Measured properties

composition & method & Sommerfeld coefficient [mJ/(mol K²)] \\
\hline
Ta & experiment & 5.65 \\
CePd2Al3 & experiment & 379.8 \\
Ti0.746Mo0.254 & experiment & 7 \\
NiZr (Cmcm, CrB type) & experiment & 4 \\
Mo6Se8 (Chevrel) & experiment & 44 \\
Ag & experiment & 0.64 \\
Cu & experiment & 0.67 \\
CeNi2Ge2 & experiment & 350 \\